Computed values

[mBJ] LaLu5ScAlO12 in Cm (remark: doubtful): hole eff. mass (directional harmonic avg.) = 3.140 m0
[DFT-PBEsol] C3 Ti2 Zr1 in #139: ΔE_f = -0.85 eV/atom
[DFT-r2SCAN] Ge2 H3 Li1 O6 in #8: crystallographic density D_x = 4.17 g/cm3, signed distance to the hull of all other phases (positive above) = -3 meV atom⁻¹, atomization energy per atom = 4.39 eV/atom
[DFT-PBEsol] Cl6 Cu1 Ho1 Sn1 in #146: high-frequency dielectric constant = 4.13, lowest zone-centre optical mode frequency = 42 cm^-1, frequency of the highest optical mode at the Γ point (LO–TO splitting included) = 289 cm^-1, mean wavenumber of the polar vibrational modes = 75 cm^-1
[r²SCAN+rVV10] Mn(OH)3 in P1: crystallographic density D_x = 3.40 g/cm3, signed distance to the hull of all other phases (positive above) = 31 meV atom⁻¹, atomization energy per atom = 4.15 eV/atom
[DFT-r2SCAN] Ga5 Rh4 Tc1 in #12: magnetization M = 0.00 μ_B/atom
[DFT-r2SCAN] K2 O6 Tc1 U1 in #225: crystallographic density D_x = 6.17 g/cm3, signed distance to the hull of all other phases (positive above) = -20 meV atom⁻¹, atomization energy per atom = 5.57 eV/atom
[DFT-PBEsol] ordered Rb₀.₇₅K₀.₂₅F in #221: birefringence (n_e − n_o) = 0.000
[EAM (force field)] L12 PdPt₃: incompressibility = 284 GPa
[r²SCAN with spin-orbit coupling] Au1 In1 Sn1 Te4 in #82: uniaxial spin fraction at the CB edge (r2SCAN) = 50 %, spin splitting at the bottom of the conduction band with the r2SCAN meta-GGA = 49 meV, fraction of the valence-band-edge spin texture along a single axis (r2SCAN) = 50 %, spin splitting at the top of the valence band with the r2SCAN meta-GGA = 38 meV, CBM Rashba splitting parameter calculated with r²SCAN = 2.25 eV Å
[SevenNet-0+D3(BJ) (machine-learned potential)] PbSn3O4 in Amm2, sheet, 1 layer (remark: doubtful: it relaxed to a cell whose proportions differ from the given one's by over 8%): cleavage energy E_cl = 0.47 J m-2
[DFT-HSE06] CaSm2BeO5 in Pnma: crystallographic density D_x = 6.82 g/cm3, signed distance to the hull of all other phases (positive above) = 53 meV atom⁻¹
[PET-OMAD-S (machine-learned potential)] rock-salt YAs in Fm-3m: longitudinal wave speed c_L in a polycrystal = 5.142 km s⁻¹, transverse elastic wave velocity in the polycrystal = 2.944 km s⁻¹, Debye characteristic temperature from elastic data = 338.8 K
[MACE-MPA-0 (machine-learned potential)] Ge2 Si2 Ta1 W1 in #123: lowest zone-center optical phonon frequency (negative if imaginary) = 89.76 cm^-1
[DFT-PBEsol] zirconium dialuminide in #191: c33 = 178.7 GPa, c44 = 85.80 GPa, isotropic Poisson ratio (VRH) = 0.240, longitudinal wave speed c_L in a polycrystal = 6.778 km s⁻¹, transverse elastic wave velocity in the polycrystal = 3.965 km s⁻¹, Debye characteristic temperature from elastic data = 502.1 K
[DFT-r2SCAN] Al3 Be1 Mg3 Si2 in #189: magnetization M = 0.00 μ_B/atom